DFT results

* BeGa2O4 (Pnma): r²SCAN cell volume (Z = 4) 252.3 Å³, volume per atom 9.010 Å³